Task: estimate the r²SCAN result for Mg4Ca5Ba (No. 123).
Answer: bare intraband plasma frequency ħω_p 3.92 eV, minimum unscreened plasma energy over polarizations 2.74 eV, lowest volume plasmon energy E_p 9.03 eV, plasmonic FOM (−Re ε/Im ε) at 633 nm 0.89, percentage of solar radiation absorbed by an opaque slab 31 % and visible light transmittance of a 10 nm film 48 %